Calculated properties

Zr3AlN (Cmcm) was studied in TM, where its theoretical band gap equals 0.00 eV. Within SCAN, NaGeSb (R3m) is found to have a theoretical band gap of 0.18 eV. K2Pt3SnSe6 (P-3m1) was studied in QSGW, where its theoretical band gap equals 2.69 eV. Within DFT-HSE06, BaCoO2 (P3121) is found to have a theoretical band gap of 2.61 eV. ordered Sn0.5Si0.5O2 (Cmmm) was studied in DFT-HSE06, where its theoretical band gap equals 4.11 eV. Within DFT-r2SCAN, K3OBr (P4/mbm) is found to have a theoretical band gap of 1.39 eV. FeMgB14 (Imma) was studied in DFT-HSE06, where its theoretical band gap equals 1.51 eV. Within r²SCAN+rVV10, AcYRb2Se4 (P2/m) is found to have a theoretical band gap of 2.47 eV.